First-principles data

| formula | space group | case | theory | remark | result |
|---|---|---|---|---|---|
| hexagonal Ba3 N2 Sb2 Sr3 | No. 194 | Sb monovacancy (VSb), Wyck. 2a, frac. coords. 0 0 0 | r²SCAN+rVV10 with HSE06 band edges | further charges may be stable | unpaired electrons (charge +2) 1; unpaired electrons (charge +1) 0.00 |
| monoclinic F5 Ga1 In2 | No. 15 | native Ga interstitial (Ga_i) | r²SCAN+rVV10 with HSE06 band edges | - | unpaired electrons (charge +3) 0.00; unpaired electrons (charge +1) 0.00; unpaired electrons (charge 0) 1; unpaired electrons (charge -1) 0.00 |
| triclinic Cr1 N3 Sr2 | No. 2 | Cr monovacancy (VCr) | r²SCAN with HSE06 band edges | - | unpaired electrons (charge +2) 0.00; unpaired electrons (charge +1) 1 |
| ABW-type RbAlSiO4 | - | Ba-on-Rb substitution (BaRb) | r²SCAN with HSE06 band edges | further charges may be stable | unpaired electrons (charge +1) 0.00; unpaired electrons (charge 0) 1 |
| tetragonal O6 Rh1 Sr2 Ta1 | No. 87 | antisite Ta on the Rh sublattice (TaRh) | r²SCAN with HSE06 band edges | further charges may be stable | unpaired electrons (charge +2) 0.00; unpaired electrons (charge +1) 1 |
| orthorhombic B4 Ca1 O7 | No. 31 | native B interstitial (B_i) | r²SCAN with HSE06 band edges | further charges may be stable | unpaired electrons (charge +3) 0.00; unpaired electrons (charge +2) 1; unpaired electrons (charge +1) 0.00 |
| hexagonal B1 Bi3 O9 Te1 | No. 173 | native O interstitial (O_i) | r²SCAN with HSE06 band edges | - | unpaired electrons (charge +2) 0.00; unpaired electrons (charge +1) 1; unpaired electrons (charge 0) 0.00; unpaired electrons (charge -2) 0.00 |
| trigonal Cs2 H12 N6 Sn1 | No. 147 | Sb-on-Sn substitution (SbSn) | r²SCAN+rVV10 with HSE06 band edges | - | unpaired electrons (charge +1) 0.00; unpaired electrons (charge 0) 1; unpaired electrons (charge -1) 0.00 |
| monoclinic Ca1 Ge4 O9 | No. 5 | Al-on-Ge substitution (AlGe), crystallographic site 4c, frac. coords. [0.22, 0.29, 0.32] | r²SCAN with HSE06 band edges | further charges may be stable | unpaired electrons (charge 0) 1; unpaired electrons (charge -1) 0.00 |
| Ba3Sc(CO3)F7 | Cmcm | F vacancy, site 16h at 0.12 0.24 0.5 | r²SCAN with HSE06 band edges | - | unpaired electrons (charge +1) 0.00; unpaired electrons (charge 0) 1; unpaired electrons (charge -1) 0.00 |
| dolomite-type BaTi(BO3)2 | No. 148 | native Ti interstitial (Ti_i) | r²SCAN with HSE06 band edges | further charges may be stable; The perfect crystal gains by a distortion that a defect or a carrier set off in another calculation, so it is probably unstable at 0 K, and these numbers are for the undistorted form | unpaired electrons (charge +4) 0.00; unpaired electrons (charge +3) 1 |
| Lu5GaS9 | P-1 | S vacancy, site 2i at 0.09 0.98 0.81 | r²SCAN with HSE06 band edges | further charges may be stable | unpaired electrons (charge +2) 0.00; unpaired electrons (charge +1) 1; unpaired electrons (charge 0) 0.00 |
| delta-GeS2 | No. 142 | Sb-on-Ge substitution (SbGe) | r²SCAN+rVV10 with HSE06 band edges | - | unpaired electrons (charge +1) 0.00; unpaired electrons (charge 0) 1; unpaired electrons (charge -1) 0.00 |
| trigonal Al1 O6 Te1 Y1 | No. 163 | Al monovacancy (VAl) | r²SCAN with HSE06 band edges | - | unpaired electrons (charge -1) 0.00; unpaired electrons (charge -2) 1; unpaired electrons (charge -3) 0.00 |
| BiCuO2 | P21/m | interstitial Cu | r²SCAN+rVV10 with HSE06 band edges | - | unpaired electrons (charge +1) 0.00; unpaired electrons (charge 0) 1; unpaired electrons (charge -1) 0.00 |
| tetragonal Al2 Ge1 Se1 | No. 122 | Mg-on-Al substitution (MgAl) | r²SCAN with HSE06 band edges | - | unpaired electrons (charge +1) 0.00; unpaired electrons (charge 0) 1; unpaired electrons (charge -1) 0.00 |
| V2WO8 | Cm | F on O's site, site 2a at 0.0 0 0.62 | r²SCAN with HSE06 band edges | further charges may be stable | unpaired electrons (charge +1) 0.00; unpaired electrons (charge 0) 1 |
| Mg2TeSe | Cm | Cr on Mg's site, site 2a at 0.23 0 0.74 | r²SCAN+rVV10 with HSE06 band edges | - | unpaired electrons (charge +1) 3; unpaired electrons (charge 0) 4; unpaired electrons (charge -1) 5 |
| orthorhombic Au1 Rb1 Se1 | No. 63 | Rb monovacancy (VRb) | r²SCAN+rVV10 with HSE06 band edges | further charges may be stable | unpaired electrons (charge 0) 1; unpaired electrons (charge -1) 0.00 |
| tetragonal Ag1 O4 V1 Zn1 | No. 82 | Mo-on-vanadium substitution (Mo_V) | r²SCAN with HSE06 band edges | further charges may be stable | unpaired electrons (charge +1) 0.00; unpaired electrons (charge 0) 1 |
| rhombohedral Cd1 Ga1 Sb1 Se1 | No. 160 | Se monovacancy (VSe) | r²SCAN+rVV10 with HSE06 band edges | - | unpaired electrons (charge 0) 0.00; unpaired electrons (charge -1) 1; unpaired electrons (charge -2) 0.00 |
| rhombohedral In6 O12 W1 | No. 148 | Eu-on-In substitution (EuIn) | r²SCAN with HSE06 band edges | - | unpaired electrons (charge +1) 5; unpaired electrons (charge 0) 6; unpaired electrons (charge -1) 7 |
| rhombohedral Al4C3 | - | antisite Al on the C sublattice (AlC), Wyck. 3a, frac. coords. 0 0 0 | r²SCAN with HSE06 band edges | further charges may be stable | unpaired electrons (charge +3) 0.00; unpaired electrons (charge +1) 0.00; unpaired electrons (charge 0) 1; unpaired electrons (charge -1) 0.00 |
| monoclinic Ga1 Nb1 O4 | No. 12 | native O interstitial (O_i) | r²SCAN with HSE06 band edges | - | unpaired electrons (charge +2) 0.00; unpaired electrons (charge +1) 1; unpaired electrons (charge 0) 0.00; unpaired electrons (charge -2) 0.00 |
| monoclinic P1 Ru1 S1 | No. 14 | F-on-S substitution (FS) | r²SCAN with HSE06 band edges | - | unpaired electrons (charge +1) 0.00; unpaired electrons (charge 0) 1; unpaired electrons (charge -1) 0.00 |
| orthorhombic Al1 K2 Li1 P2 | No. 72 | antisite Li on the Al sublattice (LiAl) | r²SCAN with HSE06 band edges | further charges may be stable | unpaired electrons (charge -1) 1; unpaired electrons (charge -2) 0.00 |
| monoclinic Ag2 O3 S1 | No. 14 | Cd-on-Ag substitution (CdAg), at (0.37, 0.11, 0.56) on a 4e lattice site | r²SCAN with HSE06 band edges | - | unpaired electrons (charge +1) 0.00; unpaired electrons (charge 0) 1; unpaired electrons (charge -1) 0.00 |
| monoclinic Ga6 O14 Sr5 | No. 14 | antisite Ga on the Sr sublattice (GaSr), at (0.16, 0.09, 0.47) on a 4e lattice site | r²SCAN with HSE06 band edges | - | unpaired electrons (charge +1) 0.00; unpaired electrons (charge 0) 1; unpaired electrons (charge -1) 0.00 |
| rhombohedral Na3VO4·3H2O | No. 146 | O monovacancy (v_O), Wyck. 3a, frac. coords. 0 0 0.81 | r²SCAN with HSE06 band edges | further charges may be stable | unpaired electrons (charge +2) 0.00; unpaired electrons (charge +1) 1; unpaired electrons (charge 0) 0.00 |
| In2S3 | R-3c | N on S's site | r²SCAN with HSE06 band edges | - | unpaired electrons (charge +3) 0.00; unpaired electrons (charge +2) 1; unpaired electrons (charge +1) 0.00; unpaired electrons (charge -1) 0.00 |
| trigonal Ba1 Ca2 Mg1 O8 Si2 | No. 147 | Al-on-Si substitution (AlSi) | r²SCAN with HSE06 band edges | - | unpaired electrons (charge 0) 1; unpaired electrons (charge -1) 0.00 |
| Ca2MgO3 | P-3m1 | interstitial Mg | r²SCAN with HSE06 band edges | further charges may be stable | unpaired electrons (charge +2) 0.00; unpaired electrons (charge +1) 1 |